Computed values

crystal & space group & system & theory & result \\
\hline
KSrNb$_{2}$O$_{6}$ & P4/mmm, No. 123 & - & r2SCAN with the coupling to phonons & linear specific heat coefficient γ$_{el}$ (r2SCAN, incl. any SOC correction) 5.18 mJ/(mol K²) \\
CoNi$_{3}$P$_{8}$ & R$\bar{3}$, No. 148 & spin-orbit: if heavy & r2SCAN with the coupling to phonons & linear specific heat coefficient γ$_{el}$ (r2SCAN, incl. any SOC correction) 12.04 mJ/(mol K²) \\
ZrWMo & Imma & - & Eliashberg theory (on r2SCAN's linear response, with PBEsol's spin-orbit correction) & linear specific heat coefficient γ$_{el}$ (r2SCAN, incl. any SOC correction) 4.15 mJ/(mol K²); r2SCAN superconducting critical temperature from the anisotropic Eliashberg equations with any spin–orbit coupling (SOC) correction applied 0.0 K; λ 0.25; isotropic Eliashberg T$_{c}$ 0.0 K; λ × mean-squared phonon energy from r2SCAN (SOC correction included, if any) 105 meV²; r2SCAN logarithmically averaged phonon energy ħω_log, with the spin-orbit coupling correction if any 18.4 meV \\
LiN2 & R-3m & spin-orbit: if heavy & r2SCAN with the coupling to phonons & linear specific heat coefficient γ$_{el}$ (r2SCAN, incl. any SOC correction) 3.91 mJ/(mol K²) \\
Sc$_{4}$As$_{3}$Te & Cmmm, No. 65 & - & Eliashberg theory (on r2SCAN's linear response, with PBEsol's spin-orbit correction) & linear specific heat coefficient γ$_{el}$ (r2SCAN, incl. any SOC correction) 5.94 mJ/(mol K²); r2SCAN superconducting critical temperature from the anisotropic Eliashberg equations with any spin–orbit coupling (SOC) correction applied 0.0 K; λ 0.18; isotropic Eliashberg T$_{c}$ 0.0 K; λ × mean-squared phonon energy from r2SCAN (SOC correction included, if any) 103 meV²; r2SCAN logarithmically averaged phonon energy ħω_log, with the spin-orbit coupling correction if any 21.9 meV \\
ScTaC & Pmmn, No. 59 & - & Eliashberg theory (on r2SCAN's linear response, with PBEsol's spin-orbit correction) & linear specific heat coefficient γ$_{el}$ (r2SCAN, incl. any SOC correction) 2.66 mJ/(mol K²); r2SCAN superconducting critical temperature from the anisotropic Eliashberg equations with any spin–orbit coupling (SOC) correction applied 0.0 K; λ 0.25; isotropic Eliashberg T$_{c}$ 0.0 K; λ × mean-squared phonon energy from r2SCAN (SOC correction included, if any) 418 meV²; r2SCAN logarithmically averaged phonon energy ħω_log, with the spin-orbit coupling correction if any 26.0 meV \\
Sc$_{2}$BiO & P4/nmm, No. 129 & - & Eliashberg theory (on r2SCAN's linear response, with PBEsol's spin-orbit correction) & linear specific heat coefficient γ$_{el}$ (r2SCAN, incl. any SOC correction) 5.84 mJ/(mol K²); r2SCAN superconducting critical temperature from the anisotropic Eliashberg equations with any spin–orbit coupling (SOC) correction applied 0.4 K; λ 0.41; T$_{c}$ from the isotropic Eliashberg equations using r2SCAN with any SOC correction applied 0.4 K; London magnetic penetration depth of the defect-free crystal (r2SCAN plus any SOC correction) 75 nm; ξ$_{0}$ (clean limit, r2SCAN + any SOC correction) 1013 nm \\
Al$_{3}$B$_{8}$ & P6/mmm, No. 191 & spin-orbit: if heavy & r2SCAN with the coupling to phonons & linear specific heat coefficient γ$_{el}$ (r2SCAN, incl. any SOC correction) 6.38 mJ/(mol K²) \\